Simulation summary

Mg2AuAl3 in P63/mmc / r²SCAN / integrated solar absorptance A_sol of an optically flat surface 27 % / localised surface plasmon Q factor (−ε1/ε2) for 250 nm light 1.95 / optical reflectance for 250 nm light 74 % / luminous transmittance in daylight (10 nm film) 13 %
Co2P in Fm-3m, fixed Ir2P cell / r²SCAN / avg. Fermi velocity vF 4.089 10⁵ m/s / maximum site-projected spin moment 0.000 μ_B / directionally averaged bare plasma frequency 4.749 eV / direction-averaged ρλ 9.580 10⁻¹⁶ Ω m²